compound  symmetry  functional  remark  result
Sr₂AgGa₃  Pmm2  PET-OMAD-S (machine-learned potential)  -  cell volume V 152.4 Å³; number of formula units Z 1; volume per atom 25.40 Å³
TaMoS₂Se₂  P3m1  PBE+D3(BJ)  -  cell volume V (Z = 2) 231.1 Å³
Ir7Rh3  C2/m  MACE-MPA-0 (machine-learned potential)  -  unit-cell volume 285.4 Å³; number of atoms in the cell 20
La₂ScAlO₆  R3̄  DFT (r2SCAN)  -  unit cell volume (hexagonal axes) 361.8 Å³; number of formula units Z 3
pyrite IrTe₂  -  DFT (r2SCAN)  -  volume of the unit cell 274.9 Å³; number of formula units Z 4; volume per atom 22.91 Å³
Mg₂Ni₉Ge₈  P3̄1m  DFT (r2SCAN)  -  unit cell volume (19 atoms) 253.3 Å³; volume per atom 13.33 Å³
CsCl-type AuLi  Pm-3m  DFT-PBEsol  doubtful  unit-cell volume (Z = 1) 29.20 Å³
Cd₂Pb₈Se₃STe₆  Pm  PET-OMAD-S (machine-learned potential)  doubtful: the cells may differ in a second way, such as a distortion that only some of them made, so their differences needn't come from the stated change  volume of the conventional unit cell 651.1 Å³; number of formula units Z 1
TaSi₄C₅  Imm2  MACE-MPA-0 (machine-learned potential)  -  cell volume V 226.1 Å³; number of formula units Z 2
In₂Ga₄As₅Sb  P3m1  DFT-PBE  -  unit cell volume (Z = 1) 327.3 Å³
Ga3BN2P2  P-4m2  rev-vdW-DF2  -  volume of the unit cell (8 atoms) 110.3 Å³
Ge₄STeSe₂  Pm  rVV10  -  volume of the unit cell 206.3 Å³; number of formula units Z 1
TlTiO(PO4)  Pna21  r²SCAN0  -  unit cell volume 874.9 Å³; number of atoms in the cell 64
HfVO₄  P4̄m2  SevenNet-l3i5 (machine-learned potential)  -  volume of the conventional unit cell (6 atoms) 64.13 Å³
HfNb3O8  C2/m  PET-OMat-S (machine-learned potential)  -  cell volume V 299.0 Å³; number of formula units Z 2
Ta₄Nb₄CP₇  Imm2  PET-OMat-S (machine-learned potential)  -  conventional cell volume 499.3 Å³; number of atoms in the cell 32; volume per atom 15.60 Å³
SrPdAu4  P-6m2  DFT-PBEsol  -  cell volume 120.6 Å³; number of atoms in the cell 6; volume per atom 20.11 Å³
WMoTe4  P-6m2  r²SCAN+rVV10  -  conventional cell volume 154.6 Å³; number of atoms in the cell 6
B2 LiPd  -  DFT (r2SCAN)  -  cell volume (2 atoms) 25.92 Å³; volume per atom 12.96 Å³
TiCoGe₂  Pmn2₁  DFT-PBE  -  cell volume (Z = 2) 117.3 Å³
shcherbinaite (V₂O₅)  -  DFT-PBEsol  -  unit cell volume 174.9 Å³; number of atoms in the cell 14
BaGeO3  P212121  rigid-ion Morse (force field)  -  conventional cell volume 352.3 Å³; number of formula units Z 4
Ga4GeSb2Te  I-42m  r²SCAN+rVV10  -  unit-cell volume 437.0 Å³; number of formula units Z 2; volume per atom 27.31 Å³
HgPdO₂  C2/m  hybrid DFT (HSE06)  -  volume of the unit cell (Z = 2) 120.4 Å³; volume per atom 15.05 Å³